First-principles data

We ran LDA (VWN) on Hf3SSe5 (space group P3m1) and found that its theoretical smallest direct gap is 1.114 eV.